Cd$_4$O$_8$SiSn (P3m1) was studied in optPBE-vdW, where its volume of the unit cell equals 207.0 Å³ and its number of formula units Z equals 1.

Within r2SCAN+SOC, W3TaSi8 (P4/mmm) is found to have a volume of the unit cell (12 atoms) of 163.9 Å³.

Within BLYP, rubidium potassium mercury phosphide (Rb$_2$K$_2$HgP$_2$) (R-3m) is found to have a cell volume (hexagonal axes) of 855.1 Å³ and a number of formula units Z of 3.

Within MACE-MPA-0 (machine-learned potential), H$_6$KNaRbRh (P3m1) is found to have a unit-cell volume of 170.1 Å³ and a number of atoms in the cell of 10.

zinc-blende AlP (F-43m) was studied in PBEsol+D3(BJ), where its cell volume equals 159.9 Å³, its number of atoms in the cell equals 8 and its volume per atom equals 19.99 Å³.

cadmium zinc scandium oxide (CdZn$_2$Sc$_2$O$_6$) (R3m) was studied in DFT-PBE, where its unit cell volume (hexagonal axes, Z = 3) equals 436.3 Å³ and its volume per atom equals 13.22 Å³.

AgHg2GaSe2S2 (Fmm2) was studied in DFT-HSE06, where its unit cell volume equals 816.2 Å³ and its number of atoms in the cell equals 32.

Within LDA+U, potassium sodium vanadium oxide (KNa$_2$VO$_8$) (I-42m) is found to have a unit cell volume of 282.3 Å³ and a number of formula units Z of 2.

Within optB88-vdW, Ge$_2$Sc$_2$Te$_5$ (Cm) is found to have a unit cell volume (Z = 2) of 539.9 Å³.

Within r2SCAN+rVV10, palladium silver phosphide (Pd$_5$AgP) (P4/mmm) is found to have a volume of the conventional unit cell (Z = 1) of 105.6 Å³.

Within DFT (LDA), zinc indium aluminum sulfide (ZnInAlS$_4$) (I-4) is found to have a unit-cell volume (14 atoms) of 292.3 Å³.

NPPb$_3$ (Pm-3m) was studied in DFT-PBEsol, where its cell volume V (5 atoms) equals 117.8 Å³.

BaBr$_2$F$_2$Pb (P4mm) was studied in DFT-r2SCAN, where its unit cell volume equals 143.2 Å³ and its number of formula units Z equals 1.

Within DFT-r2SCAN, scandium hafnium titanium nitride (Sc$_3$HfTiN$_4$) (C2/m) is found to have a cell volume V (Z = 4) of 446.6 Å³.

Within DFT-r2SCAN, intermetallic ScMg$_3$ (I-43m) is found to have a cell volume (Z = 8) of 740.8 Å³.

Within DFT-r2SCAN, BiWO2 (P2/c) is found to have a volume of the unit cell of 128.2 Å³ and a number of formula units Z of 2.

Within r2SCAN+U+rVV10, Cl$_2$Fe$_2$Te (I-4m2) is found to have a unit cell volume of 257.7 Å³ and a number of formula units Z of 2.

Within DFT-r2SCAN, intermetallic InCoCu$_2$Sn$_8$ (I4/mmm) is found to have a volume of the conventional unit cell (24 atoms) of 562.0 Å³.

GeH$_2$K$_3$NO$_3$ (P-1) was studied in DFT-r2SCAN, where its unit cell volume equals 295.0 Å³ and its number of formula units Z equals 2.

Within SevenNet-l3i5 (machine-learned potential), Nb2Au (P-1) (remark: doubtful: it relaxed to a cell whose proportions differ from the given one's by over 8%) is found to have a unit cell volume (Z = 2) of 110.3 Å³ and a volume per atom of 18.38 Å³.

CuInSSe (P3m1) was studied in PBE+D3(BJ), where its volume of the conventional unit cell (4 atoms) equals 91.59 Å³.

Ca$_3$OSi (Pm-3m) was studied in r2SCAN+rVV10, where its volume of the conventional unit cell equals 102.6 Å³, its number of formula units Z equals 1 and its volume per atom equals 20.52 Å³.

lanthanum zinc arsenide (LaZn$_3$As$_3$) (R-3) was studied in DFT-r2SCAN, where its volume of the conventional unit cell (hexagonal axes) equals 953.8 Å³, its number of atoms in the cell equals 42 and its volume per atom equals 22.71 Å³.

Within r2SCAN+U, FFeLiNaO$_4$P (Pnma) is found to have a volume of the unit cell of 794.9 Å³ and a number of formula units Z of 8.